First-principles data

Formula & Symmetry & Method & Volume of the conventional unit cell [Å³] & Number of atoms in the cell \\
\hline
La$_{3}$Pd$_{4}$Ge$_{4}$ & No. 71 & DFT-r2SCAN & 470.6 & 22 \\